Computed values

With r2SCAN, we obtain for orthorhombic CuPd$_6$Fe$_2$ (Fmmm, orthorhombic) a zz component of the Fe electric-field-gradient tensor in its principal axis system of -0.72 ×10²¹ V/m², a η of the EFG at Fe of 0.97, a zz component of the Cu electric-field-gradient tensor in its principal axis system of -1.51 ×10²¹ V/m², a η of the EFG at Cu of 0.04, a size of the Cu NMR quadrupolar coupling C$_Q$ of 8.02 MHz and a maximum copper nuclear quadrupole resonance (NQR) frequency of 4.01 MHz. With PBEsol, we obtain for orthorhombic Pb$_3$SnMn$_2$ (Fmm2, orthorhombic) ((001) plane strained biaxially by -1.2%) an electronic density of states near the Fermi level (within about 0.2 eV) of 0.741 states/eV per atom, a spin polarization around the Fermi energy of -17.44 %, a maximum spin magnetic moment on a single atom of 3.002 μB, an E(ε) − E(0) of 2.654 meV/atom and an average in-plane stress (tensile positive) of -1.720 GPa. Calculations on a mercury-site vacancy in orthorhombic Hg$_2$MgS$_3$ (Cmc2$_1$, orthorhombic) (under the most favorable growth conditions for the defect) with r2SCAN+rVV10 with HSE06 band edges (remark: further charges may be stable) yield a defect formation energy E^f for a mid-gap Fermi level of 2.04 eV. Calculations on rhombohedral Sn$_3$CoCu$_2$S$_8$ (R$\bar{3}$m, rhombohedral) with r2SCAN yield a Cu 3d orbital occupancy per atom of 9.7, a centroid of the occupied Cu 3d PDOS (E$_F$ = 0) of -2.32 eV, a Co 3d orbital occupancy per atom of 7.7, a centroid of the occupied Co 3d PDOS (E$_F$ = 0) of -1.77 eV, a Sn 5s orbital occupancy per atom of 1.2 and a centroid of the occupied Sn 5s PDOS (E$_F$ = 0) of -8.83 eV. With r2SCAN with HSE06 band edges, we obtain for F on S's site in Sc2S3 (P-1) (site 2i at 0.35 0.22 0.38, in the growth that favours it most) a defect formation energy E^f for a mid-gap Fermi level of 0.27 eV. Calculations on KNbO3 (Amm2) (+4.5% shear strain between [001] and [100]) with CHGNet 0.3.0 (machine-learned potential) yield an E(ε) − E(0) of 5.032 meV/atom and a shear stress τ of 2.635 GPa. Calculations on TiTa5W6 (Immm) with r2SCAN yield a maximum ρλ over the transport axes of 7.74 ×10⁻¹⁶ Ω m². Calculations on the hexagonal Re(0001)/cubic CdS(110) interface, coincidence cell 3 with r2SCAN+rVV10 yield a minimum interfacial distance of 2.34 angstrom and an interface dipole barrier of 0.538 eV. With r2SCAN, we obtain for rhombohedral CaBiTiP$_3$O$_{12}$ (R3c, rhombohedral) a bulk modulus K of 98 GPa. Calculations on rhombohedral SmKS$_2$ (R$\bar{3}$m, rhombohedral) (absolute temperature 600 K) with r2SCAN+rVV10 yield a 50% thermal conductivity accumulation frequency at 100 nm grain size of 73 1/cm and a 90% thermal conductivity accumulation frequency at 100 nm grain size of 133 1/cm. With r2SCAN, we obtain for a (110) slab of C15b Laves phase SnCu$_4$Mg (terminated by half a layer of Cu, with MgCu$_2$Sn beneath) an electron work function of 4.2 eV. Calculations on trigonal BiInSr (P3m1, trigonal) with r2SCAN+rVV10 shifted to the HSE06 gap yield a calculated excess of the optical onset over the energy gap of 0.39 eV, an absorption threshold for vertical transitions at α = 10 μm⁻¹ of 0.74 eV, a direct-transition absorption coefficient α(589 nm) of 44 per μm and an ideal PCE at 0.5 μm absorber thickness (direct transitions only) of 3.2 %. Calculations on cubic PdFe$_4$Cr (F$\bar{4}$3m, cubic) with HSEsol yield an average volume per atom of 14 Å3/atom. With r2SCAN, we obtain for orthorhombic Ag$_3$Sr$_2$Ge (Pmm2, orthorhombic) a modulus of rigidity (G) of 20.2 GPa, a modulus of elasticity in tension of 52.6 GPa, a Poisson's coefficient ν of 0.30, a mass density of 6.10 g/cc, an incompressibility K of 39.7 GPa and a universal anisotropic index of 0.82. Calculations on BaCeAg2Cl8 (P-1) with r2SCAN+rVV10 yield an average volume per atom of 26 Å3/atom. With r2SCAN+rVV10, we obtain for tetragonal ZrYSb (I4/mmm, tetragonal) a mean atoms-in-molecules (AIM) basin volume for Y of 17.9 Å^3, a mean atoms-in-molecules (AIM) basin volume for Zr of 20.4 Å^3 and a mean atoms-in-molecules (AIM) basin volume for Sb of 37.1 Å^3. Calculations on trigonal Zr$_2$Sc$_4$S$_9$ (P$\bar{3}$c1, trigonal) with HSE06 yield a calculated minimum direct energy gap of 0.76 eV, a calculated E$_g$ (with SOC) of 0.20 eV and a calculated direct band gap with SOC of 0.76 eV. Calculations on triclinic GaInZnSe$_2$S$_2$ (P1, triclinic) with r2SCAN yield a splitting of the top two valence bands of 0.03 eV. Calculations on orthorhombic PbP$_6$N$_{12}$H$_4$ (Fmm2, orthorhombic) with r2SCAN yield an energy above the hull (EAH) of 0.0 meV/atom, a cohesive energy per atom of 4.40 eV per atom, a mass density of 3.78 g/cc and an energy of formation including the spin-orbit interaction of -0.475 eV per atom. With r2SCAN, we obtain for CsCl-type IrSc a minimum swap energy ΔE$_{swap}$ over pairs of unlike atoms of 4.75 eV. Calculations on Hg2TeS (R3m) with r2SCAN+rVV10 yield a zz component of the Te electric-field-gradient tensor in its principal axis system of 12.6 ×10²¹ V/m², a η of the EFG at Te of 0.00, a zz component of the S electric-field-gradient tensor in its principal axis system of -1.72 ×10²¹ V/m², a η of the EFG at S of 0.00, a size of the S NMR quadrupolar coupling C$_Q$ of 2.88 MHz and a maximum sulfur nuclear quadrupole resonance (NQR) frequency of 1.44 MHz. Calculations on orthorhombic SnCdS$_2$ (Amm2, orthorhombic) (constrained to the PbSnS$_2$ lattice) with r2SCAN+rVV10 yield a lowest optical phonon frequency at Γ (imaginary shown as negative) of -108.0 1/cm. With r2SCAN, we obtain for MnCuAu6 (C2/m) a zz component of the Mn electric-field-gradient tensor in its principal axis system of -0.38 ×10²¹ V/m², a η of the EFG at Mn of 0.89, a size of the Mn NMR quadrupolar coupling C$_Q$ of 3.05 MHz, a maximum manganese nuclear quadrupole resonance (NQR) frequency of 0.822 MHz, a zz component of the Cu electric-field-gradient tensor in its principal axis system of -0.41 ×10²¹ V/m² and a η of the EFG at Cu of 0.31. With r2SCAN+rVV10, we obtain for SiSe2 (P21/c) (at 600 K) an a-axis κ$_{ph}$ within one 100 nm crystallite of 0.42 W/m-K, a lattice thermal conductivity along the b axis within a single 100 nm grain of 1.2 W/m-K and an intragrain lattice thermal conductivity along c for a grain size of 100 nm of 1.7 W/m-K.